Calculated properties

Zn4SeS3 (R3m), helium substitutional on zinc by the study of a defect in DD-RSH-CAM (with r2SCAN's lattice and size correction) => donor level below the CBM (DD-RSH-CAM) 2.63 eV, defect acceptor ionization energy EA − EV from DD-RSH-CAM 0.79 eV, min(ET − EV, EC − ET) for the deepest defect level in DD-RSH-CAM 1.45 eV